Computed values

- Ti4NbN5 (I4/m): r2SCAN with the coupling to phonons electronic specific heat coefficient γ calculated with r2SCAN 15.77 mJ/(mol K²)